We ran r2SCAN+U on orthorhombic BaLa3Mn4O12 in Pmm2, orthorhombic and found that its convex hull distance ΔE_hull is 0.0 meV atom⁻¹, its DOS at E_F is 0.09 per eV per atom, its Sommerfeld constant without mass enhancement is 4.0 mJ/(mol K²) and its volumetric mass density is 6.68 g/cm^3.
When trigonal Mg6Rh2Cu in P-3m1, trigonal is calculated with r2SCAN meta-GGA, the convex hull distance ΔE_hull is 60 meV atom⁻¹, the cohesive energy E_c is 3.05 eV atom⁻¹, the DOS at E_F is 0.47 per eV per atom, the Sommerfeld constant without mass enhancement is 10.08 mJ/(mol K²) and the volumetric mass density is 4.61 g/cm^3.
We ran r2SCAN meta-GGA on orthorhombic NiIr2Zn8 in Immm, orthorhombic and found that its convex hull distance ΔE_hull is 66 meV atom⁻¹, its cohesive energy E_c is 2.98 eV atom⁻¹, its DOS at E_F is 0.29 per eV per atom, its Sommerfeld constant without mass enhancement is 7.5 mJ/(mol K²), its volumetric mass density is 10.54 g/cm^3 and its DFT+SOC formation energy is -0.186 eV atom⁻¹.
When SrIn8 in I4/mmm is calculated with r2SCAN meta-GGA, the convex hull distance ΔE_hull is 54 meV atom⁻¹, the cohesive energy E_c is 2.51 eV atom⁻¹, the DOS at E_F is 0.45 per eV per atom, the Sommerfeld constant without mass enhancement is 9.63 mJ/(mol K²) and the volumetric mass density is 6.77 g/cm^3.
We ran r2SCAN meta-GGA on trigonal CaMgPd2Ga2 in P-3m1, trigonal and found that its convex hull distance ΔE_hull is 11 meV atom⁻¹, its cohesive energy E_c is 3.65 eV atom⁻¹, its DOS at E_F is 0.37 per eV per atom, its Sommerfeld constant without mass enhancement is 5.22 mJ/(mol K²) and its volumetric mass density is 6.05 g/cm^3.
When tetragonal La2Y2Pb2C in I4/mmm, tetragonal is calculated with r2SCAN meta-GGA, the convex hull distance ΔE_hull is 0.0 meV atom⁻¹, the cohesive energy E_c is 5.02 eV atom⁻¹, the DOS at E_F is 0.06 per eV per atom, the Sommerfeld constant without mass enhancement is 0.98 mJ/(mol K²), the volumetric mass density is 7.23 g/cm^3 and the DFT+SOC formation energy is -0.844 eV atom⁻¹.
We ran r2SCAN+U on trigonal CrRhAsO6 in P-31c, trigonal and found that its convex hull distance ΔE_hull is 91 meV atom⁻¹, its DOS at E_F is 0.39 per eV per atom, its Sommerfeld constant without mass enhancement is 8.28 mJ/(mol K²) and its volumetric mass density is 6.24 g/cm^3.
We ran r2SCAN meta-GGA on tetragonal WCo3 in I4/mmm, tetragonal and found that its convex hull distance ΔE_hull is 137 meV atom⁻¹, its cohesive energy E_c is 5.40 eV atom⁻¹, its DOS at E_F is 0.57 per eV per atom, its Sommerfeld constant without mass enhancement is 5.36 mJ/(mol K²), its volumetric mass density is 13.01 g/cm^3 and its DFT+SOC formation energy is 0.142 eV atom⁻¹.
When hexagonal RbCoH3 in P63/mmc, hexagonal is calculated with r2SCAN meta-GGA, the convex hull distance ΔE_hull is 0.0 meV atom⁻¹, the cohesive energy E_c is 2.72 eV atom⁻¹, the DOS at E_F is 0.05 per eV per atom, the Sommerfeld constant without mass enhancement is 0.60 mJ/(mol K²) and the volumetric mass density is 3.59 g/cm^3.
When Ca2Ni3Ge2 in C2/m is calculated with r2SCAN meta-GGA, the convex hull distance ΔE_hull is 70 meV atom⁻¹, the cohesive energy E_c is 4.14 eV atom⁻¹, the DOS at E_F is 0.45 per eV per atom, the Sommerfeld constant without mass enhancement is 7.35 mJ/(mol K²) and the volumetric mass density is 5.40 g/cm^3.
When cubic MgCu4Zn in F-43m, cubic is calculated with r2SCAN meta-GGA, the convex hull distance ΔE_hull is 50 meV atom⁻¹, the cohesive energy E_c is 3.19 eV atom⁻¹, the DOS at E_F is 0.37 per eV per atom, the Sommerfeld constant without mass enhancement is 5.22 mJ/(mol K²) and the volumetric mass density is 7.12 g/cm^3.
When tetragonal Sc2Pd2Bi in P4/mbm, tetragonal is calculated with r2SCAN meta-GGA, the convex hull distance ΔE_hull is 91 meV atom⁻¹, the cohesive energy E_c is 4.53 eV atom⁻¹, the DOS at E_F is 0.56 per eV per atom, the Sommerfeld constant without mass enhancement is 6.55 mJ/(mol K²), the volumetric mass density is 8.59 g/cm^3 and the DFT+SOC formation energy is -0.789 eV atom⁻¹.
When trigonal PuGa3 is calculated with r2SCAN meta-GGA, the convex hull distance ΔE_hull is 8 meV atom⁻¹, the cohesive energy E_c is 3.41 eV atom⁻¹, the DOS at E_F is 0.58 per eV per atom, the Sommerfeld constant without mass enhancement is 5.44 mJ/(mol K²), the volumetric mass density is 9.69 g/cm^3 and the DFT+SOC formation energy is -0.468 eV atom⁻¹. Experiment gives it a Sommerfeld coefficient of 100 mJ/(mol K²) (rhombohedral, in ferromagnetic state). Experiment gives PuGa3 (Ni3Sn type, P63/mmc) a density of 9.48 g/cm³ (X-ray).
We ran r2SCAN meta-GGA on hexagonal Ni2HfSi in P63/mmc, hexagonal and found that its convex hull distance ΔE_hull is 44 meV atom⁻¹, its cohesive energy E_c is 5.85 eV atom⁻¹, its DOS at E_F is 0.66 per eV per atom, its Sommerfeld constant without mass enhancement is 6.28 mJ/(mol K²), its volumetric mass density is 9.99 g/cm^3 and its DFT+SOC formation energy is -0.764 eV atom⁻¹.
We ran r2SCAN meta-GGA on monoclinic Fe3Ni2Ir4 in C2/m, monoclinic and found that its convex hull distance ΔE_hull is 102 meV atom⁻¹, its cohesive energy E_c is 5.80 eV atom⁻¹, its DOS at E_F is 0.84 per eV per atom, its Sommerfeld constant without mass enhancement is 17.82 mJ/(mol K²), its volumetric mass density is 15.14 g/cm^3 and its DFT+SOC formation energy is -0.051 eV atom⁻¹.
When cubic TiFeNiSn in F-43m, cubic is calculated with r2SCAN meta-GGA, the convex hull distance ΔE_hull is 150 meV atom⁻¹, the cohesive energy E_c is 4.60 eV atom⁻¹, the DOS at E_F is 0.55 per eV per atom, the Sommerfeld constant without mass enhancement is 5.20 mJ/(mol K²), the volumetric mass density is 8.21 g/cm^3 and the DFT+SOC formation energy is -0.285 eV atom⁻¹.
We ran r2SCAN meta-GGA on tetragonal Pd7AgTe2 in I4/mmm, tetragonal and found that its convex hull distance ΔE_hull is 43 meV atom⁻¹, its cohesive energy E_c is 3.80 eV atom⁻¹, its DOS at E_F is 0.53 per eV per atom, its Sommerfeld constant without mass enhancement is 12.6 mJ/(mol K²), its volumetric mass density is 10.22 g/cm^3 and its DFT+SOC formation energy is -0.184 eV atom⁻¹.
We ran r2SCAN meta-GGA on tetragonal Sr2Pd4CuSn3 in P-4m2, tetragonal and found that its convex hull distance ΔE_hull is 33 meV atom⁻¹, its cohesive energy E_c is 4.00 eV atom⁻¹, its DOS at E_F is 0.47 per eV per atom, its Sommerfeld constant without mass enhancement is 11.0 mJ/(mol K²), its volumetric mass density is 7.63 g/cm^3 and its DFT+SOC formation energy is -0.634 eV atom⁻¹.
When monoclinic Zr2NbTe6 in C2/m, monoclinic is calculated with r2SCAN+rVV10, the convex hull distance ΔE_hull is 48 meV atom⁻¹, the cohesive energy E_c is 4.59 eV atom⁻¹, the DOS at E_F is 0.38 per eV per atom, the Sommerfeld constant without mass enhancement is 8.10 mJ/(mol K²), the volumetric mass density is 6.33 g/cm^3 and the DFT+SOC formation energy is -0.836 eV atom⁻¹.
When tetragonal BaZn2Ge2 in I4/mmm, tetragonal is calculated with r2SCAN meta-GGA, the convex hull distance ΔE_hull is 84 meV atom⁻¹, the cohesive energy E_c is 2.91 eV atom⁻¹, the DOS at E_F is 0.31 per eV per atom, the Sommerfeld constant without mass enhancement is 3.60 mJ/(mol K²) and the volumetric mass density is 6.29 g/cm^3.
We ran r2SCAN meta-GGA on hexagonal SrNiAl9 in P63/mmc, hexagonal and found that its convex hull distance ΔE_hull is 5 meV atom⁻¹, its cohesive energy E_c is 3.79 eV atom⁻¹, its DOS at E_F is 0.28 per eV per atom, its Sommerfeld constant without mass enhancement is 7.3 mJ/(mol K²) and its volumetric mass density is 3.26 g/cm^3.
We ran r2SCAN+rVV10 on monoclinic Cs2Pd2USe4 in C2/m, monoclinic and found that its convex hull distance ΔE_hull is 26 meV atom⁻¹, its cohesive energy E_c is 4.17 eV atom⁻¹, its DOS at E_F is 0.63 per eV per atom, its Sommerfeld constant without mass enhancement is 13.32 mJ/(mol K²), its volumetric mass density is 6.80 g/cm^3 and its DFT+SOC formation energy is -1.147 eV atom⁻¹.
We ran r2SCAN meta-GGA on monoclinic YPd2F8 in C2/m, monoclinic and found that its convex hull distance ΔE_hull is 111 meV atom⁻¹, its cohesive energy E_c is 4.20 eV atom⁻¹, its DOS at E_F is 0.11 per eV per atom, its Sommerfeld constant without mass enhancement is 2.8 mJ/(mol K²) and its volumetric mass density is 4.72 g/cm^3.
When rhombohedral Fe5Co3 in R-3m, rhombohedral is calculated with r2SCAN meta-GGA, the convex hull distance ΔE_hull is 2 meV atom⁻¹, the cohesive energy E_c is 4.87 eV atom⁻¹, the DOS at E_F is 0.24 per eV per atom, the Sommerfeld constant without mass enhancement is 4.56 mJ/(mol K²) and the volumetric mass density is 8.31 g/cm^3.
When orthorhombic Sr3Au4In in Immm, orthorhombic is calculated with r2SCAN meta-GGA, the convex hull distance ΔE_hull is 95 meV atom⁻¹, the cohesive energy E_c is 3.37 eV atom⁻¹, the DOS at E_F is 0.47 per eV per atom, the Sommerfeld constant without mass enhancement is 8.80 mJ/(mol K²), the volumetric mass density is 8.19 g/cm^3 and the DFT+SOC formation energy is -0.680 eV atom⁻¹.
When hexagonal LaRh6Bi4 in P-6m2, hexagonal is calculated with r2SCAN meta-GGA, the convex hull distance ΔE_hull is 83 meV atom⁻¹, the cohesive energy E_c is 4.42 eV atom⁻¹, the DOS at E_F is 0.57 per eV per atom, the Sommerfeld constant without mass enhancement is 14.7 mJ/(mol K²), the volumetric mass density is 12.05 g/cm^3 and the DFT+SOC formation energy is -0.211 eV atom⁻¹.
We ran r2SCAN meta-GGA on monoclinic Sr2Cu3Si2 in C2/m, monoclinic and found that its convex hull distance ΔE_hull is 127 meV atom⁻¹, its cohesive energy E_c is 3.76 eV atom⁻¹, its DOS at E_F is 0.42 per eV per atom, its Sommerfeld constant without mass enhancement is 6.93 mJ/(mol K²) and its volumetric mass density is 5.13 g/cm^3.
We ran r2SCAN meta-GGA on Ba2Pt4ZnSb3 in P-4m2 and found that its convex hull distance ΔE_hull is 29 meV atom⁻¹, its cohesive energy E_c is 4.47 eV atom⁻¹, its DOS at E_F is 0.44 per eV per atom, its Sommerfeld constant without mass enhancement is 10.3 mJ/(mol K²), its volumetric mass density is 10.53 g/cm^3 and its DFT+SOC formation energy is -0.842 eV atom⁻¹.
We ran r2SCAN meta-GGA on cubic ZrCoRhZn in F-43m, cubic and found that its convex hull distance ΔE_hull is 60 meV atom⁻¹, its cohesive energy E_c is 4.83 eV atom⁻¹, its DOS at E_F is 0.30 per eV per atom, its Sommerfeld constant without mass enhancement is 2.88 mJ/(mol K²) and its volumetric mass density is 9.00 g/cm^3.
When SrAg2SnGe in I4mm is calculated with r2SCAN meta-GGA, the convex hull distance ΔE_hull is 10 meV atom⁻¹, the cohesive energy E_c is 3.30 eV atom⁻¹, the DOS at E_F is 0.30 per eV per atom, the Sommerfeld constant without mass enhancement is 3.55 mJ/(mol K²), the volumetric mass density is 6.98 g/cm^3 and the DFT+SOC formation energy is -0.362 eV atom⁻¹.
When monoclinic Mg2Ag4Zn3 in C2/m, monoclinic is calculated with r2SCAN meta-GGA, the convex hull distance ΔE_hull is 26 meV atom⁻¹, the cohesive energy E_c is 2.25 eV atom⁻¹, the DOS at E_F is 0.24 per eV per atom, the Sommerfeld constant without mass enhancement is 5.13 mJ/(mol K²) and the volumetric mass density is 7.53 g/cm^3.
We ran r2SCAN meta-GGA on Li4Sr3As4 in Immm and found that its convex hull distance ΔE_hull is 0.0 meV atom⁻¹, its cohesive energy E_c is 3.23 eV atom⁻¹, its DOS at E_F is 0.017 per eV per atom, its Sommerfeld constant without mass enhancement is 0.4 mJ/(mol K²) and its volumetric mass density is 4.12 g/cm^3.